First-principles data

Crystal; Space group; Case; Theory; Remark; Result
RbBaSbSe4; P2_1/m, no. 11; -; r2SCAN+rVV10; -; "electrons per atom (filled shells, Rb 4p) 6.0; band centre from the valence band top (filled shells, Rb 4p) -10.42 eV; electrons per atom (filled shells, Ba 5p) 6.0; band centre from the valence band top (filled shells, Ba 5p) -12.27 eV; electrons per atom (filled shells, Sb 5s) 1.4; band centre from the valence band top (filled shells, Sb 5s) -10.29 eV"
Sr2Bi2O2S3; C2/m; -; DFT-r2SCAN; -; "highest phonon frequency 597 cm-1; highest longitudinal phonon frequency at gamma 597 cm-1; mean phonon frequency 192 cm-1; Debye temperature of the mean phonon frequency 369 K; widest phonon gap 161 cm-1; zero point energy 35.8 meV/atom"
Y2SnC; P63/mmc; -2.4% uniaxial strain along [11-20]; DFT-PBEsol; -; "density of states within about 0.2 eV of the Fermi level 0.403 states/eV per atom; energy relative to the unstrained cell 5.835 meV/atom; uniaxial stress, positive in tension -3.482 GPa"
TaPtSe5; Cmcm; sheet, 1 layer; HSE06+D3(BJ); -; computed band gap 0.00 eV
Na2TaAs2; Ibam, no. 72; -; DFT-PBEsol; the magnetic order is undecided; "largest atomic moment 0.15 μB; magnetisation 0.00 T; size of the spin polarisation at Fermi level 0.00 %; lead of parallel spins over the best other order -2 meV per magnetic atom"
Ti3V2P3; P6_3/mcm, no. 193; -; DFT-r2SCAN; -; net magnetic moment 0.00 μB per atom
AlAsO4; Cmmm, no. 65; T = 300 K; DFT-r2SCAN; -; "median speed (heat carriers along the worst direction) 3.4 km/s; median lifetime (heat carriers along the worst direction) 12 ps"
CsSrBSe3; P2_13, no. 198; spin-unpolarized; r2SCAN+rVV10; -; formation energy -1.28 eV per atom